First-principles data

At the r2SCAN+rVV10 level, SnGe7Te8 [R3m] shows a net magnetic moment of 0.00 μB/formula unit.
According to r2SCAN, intermetallic MnCuSn4 [P4/mcc] has a net moment per formula unit of 0.00 μB.
According to optB88-vdW, VPtTe4 [C2/m] has a net magnetic moment of 1.47 μB/formula unit.
According to r2SCAN, Bi2DyO4Br [P4/mmm] (remark: 4f moments left out) has a total spin moment per formula unit of 0.00 μB.
According to r2SCAN, Lu2Th2O7 (lutetium thorium oxide) [Fd-3m] has a net moment of 0.00 μB/formula unit.
According to r2SCAN, rock-salt SrPo has a total magnetic moment of 0.00 μB/formula unit.
At the r2SCAN+rVV10 level, In2TeO6 [P321] shows a magnetic moment of 0.00 μB per formula unit.
At the BLYP level, LiLa2RuO6 (lithium lanthanum ruthenium oxide) [P21/c] (remark: not the ground state) shows a total spin moment of 3.0 μB per formula unit.
At the r2SCAN level, RuIr [R-3m] shows a magnetic moment of 0.00 μB/formula unit.
According to HSE06, stannite CdAg2GeSe4 has a magnetic moment per formula unit of 0.00 μB.
At the r2SCAN level, intermetallic Y5Ir2Sn [I4/mcm] shows a net magnetic moment of 0.42 μB/formula unit.
According to PBE, γ′-AlNi3 has a net magnetic moment of 0.67 μB/formula unit.